Computed values

ZnSiN2 (zinc silicon nitride) (No. 122) | HSE06 | bulk modulus B: 216 GPa
ZrCuGa (Imm2) | r2SCAN | bulk modulus B: 132 GPa